Computed values

formula	space group	case	method	net magnetization [μB/atom]
Fe2CoPt	P4/mmm	-	DFT-r2SCAN	0.0
monazite-type calcium sulfate	-	-	r2SCAN+rVV10	0.0
K5Bi2Sb2	C2/m	-	DFT-r2SCAN	0.0
SnGe26Te27	Fm-3m	-	HSEsol	0.0
hexagonal tricobalt nitride	-	uniaxial strain ε = -0.75% along [0001]	DFT-r2SCAN	0.9
stannite-type Cu2MnGeTe4	-	-	r2SCAN+rVV10	0.0
Ti2Mn3Fe	R-3m	-	DFT-r2SCAN	0.9
ScZr3Ru4	Im-3m	-	DFT-r2SCAN	0.0
K2PbTeCl2	I4/mmm	-	r2SCAN+rVV10	0.0
Sn3Ge(PO4)4	P2_1	-	DFT-r2SCAN	0.0
NbO2	I41/amd	-	r2SCANh	0.0
MgCoP2O7	P21/c	-	r2SCAN+U	0.0
PtTiF7	P2/c	-	r2SCAN+rVV10	0.0
K3Cu2RhF9	P-3m1	-	DFT-r2SCAN	0.1
Na2SrMnBr8	P2/m	-	r2SCAN+U+rVV10	0.2
lead sulfide	C2/c	-	r2SCAN+rVV10	0.0